Q: What does r2SCAN give for SrCu2Sb2 (space group C2/m)?
A: The mean imaginary dielectric constant ε₂ due to interband transitions at wavelengths of 800 to 2500 nm is 20.

Task: estimate the r2SCAN result for Rh₇La₃P₂ (space group Cmmm).
Answer: mean imaginary dielectric constant ε₂ due to interband transitions at wavelengths of 800 to 2500 nm 33

Q: What does r2SCAN give for ErPdSi (space group Pmmn)?
A: The mean imaginary dielectric constant ε₂ due to interband transitions at wavelengths of 800 to 2500 nm is 24.

Q: What does r2SCAN+U give for IrMnO₄ (space group Cmmm)?
A: The mean imaginary dielectric constant ε₂ due to interband transitions at wavelengths of 800 to 2500 nm is 8.9.

Task: estimate the r2SCAN result for Bi₂Zr₃HfP₂ (space group P3m1).
Answer: mean imaginary dielectric constant ε₂ due to interband transitions at wavelengths of 800 to 2500 nm 35

Task: estimate the r2SCAN result for Hf₆ON (space group R-3).
Answer: mean imaginary dielectric constant ε₂ due to interband transitions at wavelengths of 800 to 2500 nm 26

Task: estimate the r2SCAN result for Rh₄TiCa₂As₃ (space group P-4m2).
Answer: mean imaginary dielectric constant ε₂ due to interband transitions at wavelengths of 800 to 2500 nm 25

Q: What does r2SCAN give for BaSr2Ga2Al3 (space group P63/mmc)?
A: The mean imaginary dielectric constant ε₂ due to interband transitions at wavelengths of 800 to 2500 nm is 30.

Task: estimate the r2SCAN result for Ti3Fe2In (space group P4/mmm).
Answer: mean imaginary dielectric constant ε₂ due to interband transitions at wavelengths of 800 to 2500 nm 29

Q: What does r2SCAN give for Au₄Cu₃Mg (space group Pmma)?
A: The mean imaginary dielectric constant ε₂ due to interband transitions at wavelengths of 800 to 2500 nm is 40.

Task: estimate the r2SCAN result for ScRu4Ga3 (space group Pmmm).
Answer: mean imaginary dielectric constant ε₂ due to interband transitions at wavelengths of 800 to 2500 nm 36

Task: estimate the r2SCAN result for LaY2Pt2 (space group P4/mbm).
Answer: mean imaginary dielectric constant ε₂ due to interband transitions at wavelengths of 800 to 2500 nm 42